Simulation summary

At the HSE06 level, NbRhSb [F-43m] shows a magnetic moment of 1.00 μB/formula unit.
According to r²SCAN+SOC, RuCo3 [P-6m2, #187] (remark: other calculations of this phase find no net moment) has a magnetic moment of 4.92 μB/formula unit.